Calculated properties

Task: estimate the PET-OMAD-S (machine-learned potential) result for tetragonal AlAuPd2 in P4/mmm, No. 123.
Answer: lowest optical phonon at the zone centre (negative if imaginary) 92.88 cm⁻¹, mean linear thermal expansion coefficient at 300 K 12.83 10⁻⁶/K, mean Grüneisen parameter at 300 K 2.458, heat capacity at constant pressure at 300 K 96.48 J/(mol K) and entropy at 298.15 K 141.80 J/(mol K)

Task: estimate the DFT (r2SCAN) result for orthorhombic Sn3PdY4 in Pmm2, No. 25.
Answer: energy above hull 84 meV/atom, cohesive energy 4.63 eV/atom, states at Fermi level 0.62 per eV per atom, unenhanced Sommerfeld coefficient 11.68 mJ/(mol K²), density 6.41 g/cm³ and formation energy with spin-orbit coupling -0.835 eV/atom

Task: estimate the DFT (r2SCAN) result for orthorhombic InMg2PN4 in Pmn2_1, No. 31.
Answer: isochoric heat capacity (50 K) 12.8 J/(mol K), isochoric heat capacity (100 K) 40.8 J/(mol K), isochoric heat capacity (200 K) 95.2 J/(mol K), isochoric heat capacity (298 K) 132.0 J/(mol K), isochoric heat capacity (600 K) 176.0 J/(mol K) and isochoric heat capacity (1000 K) 190.4 J/(mol K)

Q: What does PBEsol+DMFT give for orthorhombic WVCN in Amm2, No. 38 (at the lattice parameters of NbWCN)?
A: The electronic heat capacity coefficient γ is 1.644 mJ/(mol K²).

Q: What does DFT (r2SCAN) give for tetragonal AlGa4IrY in P4/mmm, No. 123?
A: The energy above hull is 92 meV/atom, the cohesive energy is 4.32 eV/atom, the states at Fermi level is 0.26 per eV per atom, the unenhanced Sommerfeld coefficient is 4.27 mJ/(mol K²), the density is 7.70 g/cm³ and the formation energy with spin-orbit coupling is -0.575 eV/atom.

Task: estimate the DFT (r2SCAN) result for monoclinic Cu4Pt3Ti2 in C2/m, No. 12.
Answer: energy above hull 56 meV/atom, cohesive energy 5.20 eV/atom, states at Fermi level 0.40 per eV per atom, unenhanced Sommerfeld coefficient 8.55 mJ/(mol K²), density 12.62 g/cm³ and formation energy with spin-orbit coupling -0.527 eV/atom

Q: What does DFT (r2SCAN) give for triclinic SrAgS2O8 in P-1, No. 2?
A: The isochoric heat capacity (50 K) is 54 J/(mol K), the isochoric heat capacity (100 K) is 108 J/(mol K), the isochoric heat capacity (200 K) is 166 J/(mol K), the isochoric heat capacity (298 K) is 202 J/(mol K), the isochoric heat capacity (600 K) is 260 J/(mol K) and the isochoric heat capacity (1000 K) is 283 J/(mol K).

Task: estimate the DFT (r2SCAN) result for hexagonal AlZrB4 in P6/mmm, No. 191.
Answer: energy above hull 82 meV/atom, cohesive energy 6.16 eV/atom, states at Fermi level 0.19 per eV per atom, unenhanced Sommerfeld coefficient 2.64 mJ/(mol K²) and density 4.76 g/cm³

Task: estimate the DFT (r2SCAN) result for tetragonal GaIn4Mg4 in I4/mmm, No. 139.
Answer: energy above hull 56 meV/atom, cohesive energy 2.22 eV/atom, states at Fermi level 0.36 per eV per atom, unenhanced Sommerfeld coefficient 7.65 mJ/(mol K²) and density 5.16 g/cm³

Q: What does a learned potential, harmonic, at constant volume, without any electrons' part, on a structure that the potential relaxed and DFT didn't give for triclinic AuSi7P16O56 in P-1, No. 2?
A: The harmonic heat capacity at 298 K by a learned potential is 1144 J/(mol K).

Q: What does DFT (r2SCAN) give for trigonal ZrSc3C2Sb2 in P3m1, No. 156?
A: The energy above hull is 96 meV/atom, the cohesive energy is 5.64 eV/atom, the states at Fermi level is 0.52 per eV per atom, the unenhanced Sommerfeld coefficient is 9.92 mJ/(mol K²), the density is 5.70 g/cm³ and the formation energy with spin-orbit coupling is -0.874 eV/atom.

Task: estimate the PBEsol+DMFT result for rhombohedral iron monosilicide (FeSi) in R-3m, No. 166.
Answer: electronic heat capacity coefficient γ 1.938 mJ/(mol K²)
Experiment gives FeSi (cubic, P213) a Sommerfeld coefficient of 5.1 mJ/(mol K²) (linear term below 0.1 K, from defect-induced carriers).

Task: estimate the DFT (r2SCAN) result for orthorhombic RhSc4Te in Pnma, No. 62.
Answer: energy above hull 0.0 meV/atom, cohesive energy 4.81 eV/atom, states at Fermi level 0.70 per eV per atom, unenhanced Sommerfeld coefficient 9.90 mJ/(mol K²), density 5.26 g/cm³ and formation energy with spin-orbit coupling -0.836 eV/atom

Q: What does DFT (r2SCAN) give for orthorhombic In6Zr5 in Immm, No. 71?
A: The energy above hull is 101 meV/atom, the cohesive energy is 4.22 eV/atom, the states at Fermi level is 0.53 per eV per atom, the unenhanced Sommerfeld coefficient is 13.6 mJ/(mol K²) and the density is 7.59 g/cm³.

Task: estimate the PBEsol+DMFT at 600 K with a fixed double counting result for cubic Ti7Hf in Im-3m, No. 229 (double counting: fixed, bands: pbesol, kelvin: 600).
Answer: magnetic ions' share of the states at the poorer edge of the gap by DMFT, taken as 0 if there is no gap or a wide band sets it 0.00 % and electronic heat capacity coefficient by DMFT 57.6 mJ/(mol K²)

Task: estimate the r²SCAN, harmonic result for Cu2MgSiSe4 in Pmn21.
Answer: vibrational entropy at 298 K by r2SCAN 273.6 J/(mol K), highest phonon at Γ without the LO shift by r2SCAN 415 cm⁻¹, most imaginary phonon (negative, or 0 if there is none) by r2SCAN 0 cm⁻¹, lowest optical phonon at Γ (negative if imaginary) by r2SCAN 45 cm⁻¹, mean phonon frequency by r2SCAN 181 cm⁻¹ and zero-point energy by r2SCAN 33.7 meV per atom